DFT results

anatase-type TaNO, +0.75% (001) biaxial strain by LDA -> ε_∞ (isotropic average) 7.734, isotropically averaged refractive index n(λ → ∞) 2.781, Δn (n_e − n_o) -0.146